Calculated properties

ZrTiN2 (I41/amd)
functional: r2SCAN
unit cell volume: 173.9 Å³
number of formula units Z: 4
volume per atom: 10.87 Å³

Sc3Zr3MnSb2 (P-62m)
functional: PET-OMat-S (machine-learned potential)
volume of the unit cell: 197.6 Å³
number of atoms in the cell: 9
volume per atom: 21.96 Å³

CIAs (Pmmn)
functional: rev-vdW-DF2
cell volume: 200.4 Å³
number of atoms in the cell: 6

RbPF6 (R-3)
functional: SevenNet-l3i5 (machine-learned potential)
cell volume V (hexagonal axes, 24 atoms): 371.3 Å³

SrPbTeO6 (P312)
functional: r2SCAN
cell volume V: 137.5 Å³
number of formula units Z: 1

YNb4TcRu4 (P4/m)
functional: r2SCAN
volume of the conventional unit cell (10 atoms): 165.2 Å³
volume per atom: 16.52 Å³

Li7TaO6 (R3)
functional: PBEsol
unit cell volume (hexagonal axes): 384.3 Å³
number of atoms in the cell: 42
volume per atom: 9.151 Å³

Pb3ZrTi2O9 (P4/mmm)
functional: r2SCAN
cell volume V: 195.1 Å³
number of atoms in the cell: 15
volume per atom: 13.00 Å³

Ca2Ir2In (Immm)
functional: r2SCAN
unit cell volume: 221.0 Å³
number of atoms in the cell: 10

Ca2HfTaN4 (P2/m)
functional: r²SCAN+rVV10
cell volume: 98.89 Å³
number of formula units Z: 1

CrNbTe2O10 (P4)
functional: CHGNet 0.3.0 (machine-learned potential)
unit cell volume: 204.3 Å³
number of formula units Z: 1

BeGePAs (I212121)
functional: PBEsol
unit cell volume: 294.6 Å³
number of formula units Z: 4

BaSeO3 (P21/m)
functional: MACE-MPA-0+D3(BJ) (machine-learned potential)
volume of the conventional unit cell (10 atoms): 178.4 Å³
volume per atom: 17.84 Å³

TiTa2NiSi4 (Pm)
functional: SevenNet-l3i5 (machine-learned potential)
volume of the conventional unit cell (8 atoms): 118.5 Å³

SrCd(OH)2Cl2 (P3m1)
functional: r²SCAN+rVV10
unit cell volume: 130.0 Å³
number of formula units Z: 1
volume per atom: 16.25 Å³

Sb2TeS2 (R-3m)
functional: r²SCAN+rVV10
conventional cell volume (hexagonal axes): 405.2 Å³
number of atoms in the cell: 15